Task: estimate the PBEsol+DMFT result for MgRh2PtB (P4/mmm).
Answer: coefficient of the T-linear term in the electronic heat capacity 10.705 mJ/(mol K²)

Task: estimate the r2SCAN result for B19 TiPd (Pmma).
Answer: energy above the convex hull 6 meV/atom, cohesive energy 4.94 eV atom⁻¹, Fermi-level density of states 0.91 per eV per atom, unenhanced Sommerfeld coefficient γ 4.30 mJ/(mol K²) and theoretical density 8.25 g cm⁻³

Task: estimate the r2SCAN result for Nb2CrFe (Fm-3m, cubic).
Answer: energy above the convex hull 132 meV/atom, cohesive energy 5.14 eV atom⁻¹, Fermi-level density of states 0.50 per eV per atom, unenhanced Sommerfeld coefficient γ 4.68 mJ/(mol K²) and theoretical density 8.42 g cm⁻³

Q: What does r2SCAN give for Co4Ni (Immm)?
A: The energy above the convex hull is 28 meV/atom, the cohesive energy is 4.70 eV atom⁻¹, the Fermi-level density of states is 0.86 per eV per atom, the unenhanced Sommerfeld coefficient γ is 10.20 mJ/(mol K²) and the theoretical density is 9.12 g cm⁻³.

Task: estimate the r2SCAN result for NbWNi6 (Pmm2, orthorhombic).
Answer: energy above the convex hull 0.0 meV/atom, cohesive energy 5.47 eV atom⁻¹, Fermi-level density of states 0.58 per eV per atom, unenhanced Sommerfeld coefficient γ 10.88 mJ/(mol K²), theoretical density 11.07 g cm⁻³ and formation enthalpy with spin-orbit coupling -0.177 eV atom⁻¹

Task: estimate the r²SCAN+DMFT at 600 K with a fixed double counting result for La3Fe4Sn13 (Pm-3n, cubic) (double counting: fixed, bands: r2scan, kelvin: 600).
Answer: DMFT magnetic-ion character of the band-edge states (lesser of the two edge values, 0 if there is no gap or a broad band defines it) 0.00 % and electronic heat capacity coefficient by DMFT 52 mJ/(mol K²)

Task: estimate the r2SCAN result for Ag2ZrSn (P4/mmm, tetragonal).
Answer: energy above the convex hull 98 meV/atom, cohesive energy 3.87 eV atom⁻¹, Fermi-level density of states 0.38 per eV per atom, unenhanced Sommerfeld coefficient γ 3.60 mJ/(mol K²), theoretical density 8.82 g cm⁻³ and formation enthalpy with spin-orbit coupling -0.200 eV atom⁻¹

Task: estimate the r2SCAN result for Pr2O2Se (P-3m1).
Answer: heat capacity at 50 K and constant volume 27.0 J/(mol K), heat capacity at 100 K and constant volume 62.0 J/(mol K), heat capacity at 200 K and constant volume 96.5 J/(mol K), heat capacity at 298 K and constant volume 110.0 J/(mol K), heat capacity at 600 K and constant volume 120.5 J/(mol K) and heat capacity at 1000 K and constant volume 123.0 J/(mol K)